Calculated properties

With r²SCAN, we obtain for YAu4Ge2 (Cmmm) an energy above the hull (EAH) of 85 meV/atom, a cohesive energy per atom of 4.01 eV/atom, a density of states at the Fermi energy of 0.28 per eV per atom, a bare electronic specific heat coefficient γ of 4.62 mJ/(mol K²), a density of 12.58 g cm⁻³ and a formation energy per atom including spin-orbit coupling of -0.365 eV/atom.